Sc2La3S7 (space group C2/m, No. 12) was studied in DFT-r2SCAN, where its energy above hull (E_hull) equals 39 meV per atom, its E_coh per atom equals 5.75 eV/atom, its density of states at the Fermi energy equals 0.14 per eV per atom, its unrenormalised electronic heat capacity coefficient equals 3.8 mJ/(mol K²) and its mass density equals 4.31 g/cc.
Within DFT-r2SCAN, In2Rh4MgY (space group P4/mmm, No. 123) is found to have a phonon entropy at 50 K of 24.0 J/(mol K), a phonon entropy at 100 K of 89.6 J/(mol K), a phonon entropy at 200 K of 199.2 J/(mol K), a phonon entropy at 298 K of 272.8 J/(mol K), a phonon entropy at 600 K of 408.8 J/(mol K) and a phonon entropy at 1000 K of 509.6 J/(mol K).
AgPd3Mg6 (space group P21/m, No. 11) was studied in DFT-r2SCAN, where its energy above hull (E_hull) equals 22 meV per atom, its E_coh per atom equals 3.02 eV/atom, its density of states at the Fermi energy equals 0.32 per eV per atom, its unrenormalised electronic heat capacity coefficient equals 7.6 mJ/(mol K²) and its mass density equals 5.54 g/cc.
Within DFT-r2SCAN, half-Heusler BiRhTi is found to have a phonon entropy at 50 K of 11.7 J/(mol K), a phonon entropy at 100 K of 35.7 J/(mol K), a phonon entropy at 200 K of 76.2 J/(mol K), a phonon entropy at 298 K of 103.8 J/(mol K), a phonon entropy at 600 K of 154.5 J/(mol K) and a phonon entropy at 1000 K of 192.3 J/(mol K).